Calculated properties

crystal  symmetry  functional  charge gap of the paramagnetic DMFT solution [eV]  mass renormalisation factor within DMFT  linear specific-heat coefficient γ (DMFT, per f.u.) [mJ/(mol K²)]  largest instantaneous local magnetic moment along one axis from DMFT [μ_B]  largest PM-state long-lived site magnetic moment along one axis calculated with DMFT [μ_B]
Mn8Al9Si7  P4mm  PBEsol+DMFT at 600 K with a fixed double counting, paramagnetic  0.0  2.8  35.4  2.32  1.4